Computed values

Within r2SCAN, Be2ZnS2Se in Cmc21 is found to have a volume of the unit cell (24 atoms) of 405.8 Å³. Ag4BC in P4/mmm was studied in HISS, where its cell volume equals 87.68 Å³ and its number of formula units Z equals 1. Within r²SCAN+U, CeCs3F6 in Fm-3m, No. 225 is found to have a unit cell volume (40 atoms) of 1054 Å³ and a volume per atom of 26.35 Å³. Within r2SCAN, GaFeU in P-62m, No. 189 is found to have a volume of the unit cell of 154.8 Å³ and a number of atoms in the cell of 9. Within HSEsol, MnGeO4 in Pmn2_1, No. 31 is found to have a volume of the conventional unit cell of 107.9 Å³, a number of atoms in the cell of 12 and a volume per atom of 8.990 Å³. β-Pb3P2O8 was studied in r²SCAN+rVV10, where its unit-cell volume (hexagonal axes, 39 atoms) equals 519.5 Å³ and its volume per atom equals 13.32 Å³. FePTe in P21/c was studied in PBE0, where its unit-cell volume (Z = 4) equals 194.9 Å³. MgLi2SiSe4 in I-42m was studied in LDA, where its conventional cell volume equals 357.2 Å³ and its number of formula units Z equals 2. Ni2B in P6_3/mmc, No. 194 was studied in LDA, where its volume of the unit cell (6 atoms) equals 52.37 Å³ and its volume per atom equals 8.728 Å³. wurtzite BiIn was studied in r2SCAN, where its conventional cell volume equals 154.4 Å³ and its number of formula units Z equals 2. Within revPBE, Sr2HfSnN4 in C2/m is found to have a volume of the conventional unit cell of 242.2 Å³ and a number of formula units Z of 2. BiAgSe2 in P4/mmm, No. 123 was studied in PET-OMat-S (machine-learned potential), where its unit cell volume equals 101.9 Å³ and its number of formula units Z equals 1. Within PBE, AgKGeF6 in F-43m, No. 216 is found to have a volume of the unit cell (Z = 4) of 628.6 Å³. Within r2SCAN, ScPt2Au in P4/mmm is found to have a unit cell volume (4 atoms) of 65.47 Å³ and a volume per atom of 16.37 Å³. Within LDA, MgC2 in P4_2/mnm, No. 136 is found to have a cell volume (6 atoms) of 72.99 Å³. W3Ta4 in Fmmm, No. 69 was studied in PBEsol (remark: doubtful: it relaxed to a cell whose proportions differ from the given one's by over 8%), where its volume of the conventional unit cell (Z = 4) equals 466.2 Å³.